DFT results

DFT (r2SCAN) run on La4IrGe (P21/m) finished: mean atomic volume = 30.8 Å3/atom